DFT results

With r²SCAN, we obtain for PdPtAuAl (space group P4mm) a 400–700 nm absorption cross section per volume of a sphere in water in the small-particle limit of 25 μm²/μm³ and a 700–1350 nm absorption cross section per volume of a sphere in water in the small-particle limit of 4.3 μm²/μm³.

With r²SCAN, we obtain for Mg3Ni2Ge3 (space group Cmcm) a 400–700 nm absorption cross section per volume of a sphere in water in the small-particle limit of 16 μm²/μm³ and a 700–1350 nm absorption cross section per volume of a sphere in water in the small-particle limit of 5.5 μm²/μm³.